According to r2SCAN+U, monoclinic Sr2CeMnO6 (P21/c) has a 2p orbital population per O atom (occupied states) of 5.0 and a band center ε_2p − E_VBM of occupied O states of -1.67 eV.